First-principles data

crystal  symmetry  method  result
ZnCoF6  #163  r2SCAN+U  distance to the next valence band of its spin 0.00 eV
NaTaVO5  #15  r2SCAN+U  distance to the next valence band of its spin 2.34 eV
Mg30CoCrO32  #123  r2SCAN+U  distance to the next valence band of its spin 0.07 eV; distance to the valence top of the other spin 0.72 eV
HgFe2Cl8  #12  r2SCAN+U+rVV10  distance to the next valence band of its spin 0.02 eV
TlBa2Cu2CmO7  #25  r²SCAN  distance to the next valence band of its spin 0.12 eV
K2IrO4  C2/m  r²SCAN  distance to the next valence band of its spin 0.37 eV
Li6TlIrO6  #166  r²SCAN  distance to the next valence band of its spin 0.32 eV
SmGdO2Se  #156  r²SCAN  distance to the next valence band of its spin 0.00 eV
Mg4MnTe5  #82  r2SCAN+rVV10  distance to the next valence band of its spin 0.00 eV